We ran HSE06 on N on S's site next to Ti on Mo's site in 2H-MoS2 (P63/mmc) (remark: N_S–Ti_Mo(-3) may not be converged; at or just beyond a band edge in HSE06) and found that its transition level above valence band (-2/-3) is 1.43 eV and its transition level below conduction band (-2/-3) is 0.01 eV.